| Formula | Space group | Case | Method | Surface electron affinity (EA) [eV] |
|---|---|---|---|---|
| La3FeAlS7 | P63 | (11-20) surface, ending in La over La, from the bulk band edges | DFT-HSE06 | 1.74 |